rhombohedral ordered Ga0.2In0.6Al0.2N (space group R3m, rhombohedral); r²SCAN+D3(BJ)-ATM; unit-cell volume (hexagonal axes, 30 atoms): 407.5 Å³; volume per atom: 13.58 Å³
cubic potassium hexafluorovanadate(V) (space group Fm-3m, cubic); r2SCAN; unit-cell volume (Z = 4): 693.8 Å³
rhombohedral I4MgPb (space group R-3m, rhombohedral); rev-vdW-DF2; unit-cell volume (hexagonal axes): 673.2 Å³; number of formula units Z: 3; volume per atom: 37.40 Å³
orthorhombic ordered Sn0.5Si0.5O2 (space group Cmmm, orthorhombic); LDA; unit-cell volume (12 atoms): 116.3 Å³
rhombohedral CdMnSeTe (space group R3m, rhombohedral); PET-OMat-S+D3(BJ) (machine-learned potential) (remark: not the ground state); unit-cell volume (hexagonal axes, Z = 3): 350.7 Å³; volume per atom: 29.22 Å³
hexagonal H6LaO6Y (space group P-6, hexagonal); r2SCAN; unit-cell volume: 130.9 Å³; number of atoms in the cell: 14
beta-germanium nitride; MACE-MPA-0 (machine-learned potential); unit-cell volume (14 atoms): 177.3 Å³
Rh3S8 (space group R-3); r2SCAN; unit-cell volume (hexagonal axes): 551.4 Å³; number of formula units Z: 3
tetragonal As3La2Ni4Sb (space group P-4m2, tetragonal); r2SCAN; unit-cell volume: 178.3 Å³; number of formula units Z: 1
Ba2CoB6O12 (space group R-3); PBE+U; unit-cell volume (hexagonal axes): 749.7 Å³; number of formula units Z: 3
Sm2O2S (space group P-3m1); SevenNet-0 (machine-learned potential); unit-cell volume: 90.13 Å³; number of atoms in the cell: 5
rhombohedral Cd2SSe (space group R3m, rhombohedral); PBE; unit-cell volume (hexagonal axes): 332.1 Å³; number of formula units Z: 3